Simulation summary

r2SCAN meta-GGA gives tetragonal IrNi₃Ca₂Si₄ (P4̄m2, no. 115) a resistivity times mean free path along worst axis of 50.6 ×10⁻¹⁶ Ω m². r2SCAN+rVV10 predicts that hexagonal Bi₃Sr₁₀Sb₃ (P6̄2m, no. 189) has an elastic constant (C11) of 81.2 GPa, an elastic constant (C12) of 20.6 GPa, an elastic constant (C13) of 15.3 GPa, an elastic constant (C33) of 43.4 GPa and an elastic constant (C44) of 17.2 GPa. HSE06 hybrid DFT predicts that monoclinic IrCd₂K₂O₆ (C2/m, no. 12) has a theoretical least direct gap of 1.64 eV. r2SCAN meta-GGA predicts that orthorhombic Ga₃PdCa₂ (Fmmm, no. 69) has a density of 5.161 g/cm³, a mean distance to the nearest neighbour of 2.742 Å, a lattice constant a of 7.318 Å, a lattice constant b of 8.964 Å, a lattice constant c of 15.53 Å and a mean distance from the Ca site to its 12 nearest neighbours of 3.169 Å. r2SCAN with HSE06 band edges predicts that an Oᵢ center in cubic Ti₃Zn₂O₈ has an emission width at 300 K (hole capture at charge -2) of 0.66 eV. r2SCAN meta-GGA gives hexagonal Zr₅Ge₃B (P6₃/mcm, no. 193) a magnetic moment of 0.00 μB per atom. r2SCAN meta-GGA gives orthorhombic TaSr₂N₃ (Cmc2₁, no. 36) a largest longitudinal e of 1.06 C/m², a largest longitudinal d of 21.7 pC/N, a largest shear d of 25.2 pC/N, a size of hydrostatic d of 4.5 pC/N, a largest longitudinal g of 149 mV m/N and a largest thickness coupling k2 of 8.6 %. r2SCAN+rVV10 shifted to the HSE06 gap predicts that Tl3PaPu3Se8 (R-3m) has a refractive index at long wavelengths of 2.54, an electronic permittivity of 6.45, a refractive index at 589 nm of 2.66, a birefringence at long wavelengths of 0.213, a birefringence at 589 nm of 0.284 and an onset of direct absorption at 1 per μm of 2.01 eV. r2SCAN meta-GGA gives tetragonal AlPt₄La₂Ge₃ (P4̄m2, no. 115) a field gradient Vzz (La) of 4.27 ×10²¹ V/m², a field gradient's asymmetry (La) of 0.82, a quadrupole coupling size (La) of 21.3 MHz, a highest NQR line (La) of 4.23 MHz, a field gradient Vzz (Al) of -1.50 ×10²¹ V/m² and a field gradient's asymmetry (Al) of 0.00. HSE06 hybrid DFT gives MgV4S8 (F-43m) a theoretical least direct gap of 1.65 eV. r2SCAN meta-GGA predicts that Ba2MgZn3 (Cmcm) has an interband ε2 (0.5 eV) of 48, an interband ε2 (0.75 eV) of 30, an interband ε2 (1 eV) of 24, an interband ε2 (1.25 eV) of 25, an interband ε2 (1.5 eV) of 22 and an interband ε2 (2 eV) of 19. MACE-MPA-0 (machine-learned potential) predicts that monoclinic magnesium niobate (MgNb₂O₆) (C2/m, no. 12) has a lowest optical phonon at the zone centre (negative if imaginary) of -97.62 cm⁻¹. r2SCAN meta-GGA predicts that monoclinic Ca₂Ba₃Si₂N₆ (C2/c, no. 15) (calculated at 300 K) has a frequency below which heat is carried (50%) of 48 cm-1 and a frequency below which heat is carried (90%) of 197 cm-1. MS2 gives cubic Ru₃HfB (Pm3̄m, no. 221) a density of states within about 0.2 eV of the Fermi level of 0.364 states/eV per atom. HSE06 hybrid DFT predicts that Pb2Sn2Se2STe (Cm) (+1% biaxial strain in the (001) plane) has a theoretical smallest direct gap of 0.559 eV, an energy relative to the unstrained cell of 1.551 meV/atom and a mean in-plane stress, positive in tension of 0.327 GPa. r2SCAN and r2SCAN+rVV10 predicts that Ba3PtSe2 (Immm) has an electronic permittivity of 6.01, an ionic permittivity of 8.43, a refractive index of 2.45, a birefringence of 0.030, a reflectance below the gap of 0.177 and an electronic polarisability of 31.1 Å³ per formula unit.